{"formula": "Mn5Ru6Si", "sg": "Immm", "xc": "r²SCAN", "DOS at the Fermi level [per eV per atom]": 0.58}
{"formula": "CrRh", "sg": "Pmma, #51", "xc": "r²SCAN", "DOS at the Fermi level [per eV per atom]": 0.85}